DFT (r2SCAN) run on BaAuGa2Ge (space group I4mm) finished: volume-normalized absorption cross section of a small nanosphere in water (400–700 nm) = 14 μm²/μm³, volume-normalized absorption cross section of a small nanosphere in water (700–1350 nm) = 6.3 μm²/μm³
DFT (r2SCAN) run on Al2Ga5Sc5 (space group C2/m, No. 12) finished: volume-normalized absorption cross section of a small nanosphere in water (400–700 nm) = 14 μm²/μm³, volume-normalized absorption cross section of a small nanosphere in water (700–1350 nm) = 5.6 μm²/μm³
DFT (r2SCAN) run on Rh6LaGeSi3 (space group P-6m2, No. 187) finished: volume-normalized absorption cross section of a small nanosphere in water (400–700 nm) = 13 μm²/μm³, volume-normalized absorption cross section of a small nanosphere in water (700–1350 nm) = 4.0 μm²/μm³
r²SCAN+rVV10 run on ZrScSr2As4 (space group P2/m, No. 10) finished: volume-normalized absorption cross section of a small nanosphere in water (400–700 nm) = 19 μm²/μm³, volume-normalized absorption cross section of a small nanosphere in water (700–1350 nm) = 8.6 μm²/μm³
DFT (r2SCAN) run on Au2Ho (space group I4/mmm, No. 139) finished: volume-normalized absorption cross section of a small nanosphere in water (400–700 nm) = 18 μm²/μm³, volume-normalized absorption cross section of a small nanosphere in water (700–1350 nm) = 6.6 μm²/μm³
DFT (r2SCAN) run on AlGa12Y3 (space group P4/mmm, No. 123) finished: volume-normalized absorption cross section of a small nanosphere in water (400–700 nm) = 7.6 μm²/μm³, volume-normalized absorption cross section of a small nanosphere in water (700–1350 nm) = 1.9 μm²/μm³
DFT (r2SCAN) run on NbSi (space group Pnma) finished: volume-normalized absorption cross section of a small nanosphere in water (400–700 nm) = 15 μm²/μm³, volume-normalized absorption cross section of a small nanosphere in water (700–1350 nm) = 5.1 μm²/μm³
DFT (r2SCAN) run on AlPd4Si (space group Pnma, No. 62) finished: volume-normalized absorption cross section of a small nanosphere in water (400–700 nm) = 19 μm²/μm³, volume-normalized absorption cross section of a small nanosphere in water (700–1350 nm) = 7.1 μm²/μm³
DFT (r2SCAN) run on Sn3AlAu4Sr2 (space group P-4m2, No. 115) finished: volume-normalized absorption cross section of a small nanosphere in water (400–700 nm) = 22 μm²/μm³, volume-normalized absorption cross section of a small nanosphere in water (700–1350 nm) = 6.5 μm²/μm³
DFT (r2SCAN) run on GaCo4 (space group I4/m, No. 87) finished: volume-normalized absorption cross section of a small nanosphere in water (400–700 nm) = 19 μm²/μm³, volume-normalized absorption cross section of a small nanosphere in water (700–1350 nm) = 4.4 μm²/μm³
DFT (r2SCAN) run on Ga2Au3Ca2 (space group Cmcm, No. 63) finished: volume-normalized absorption cross section of a small nanosphere in water (400–700 nm) = 22 μm²/μm³, volume-normalized absorption cross section of a small nanosphere in water (700–1350 nm) = 5.8 μm²/μm³
DFT (r2SCAN) run on In7Ag (space group Fm-3m, No. 225) finished: volume-normalized absorption cross section of a small nanosphere in water (400–700 nm) = 3.8 μm²/μm³, volume-normalized absorption cross section of a small nanosphere in water (700–1350 nm) = 0.99 μm²/μm³